DFT results

formula  symmetry  method  theoretical smallest direct gap [eV]
tetragonal B2MgO4  No. 87  B3LYP  6.613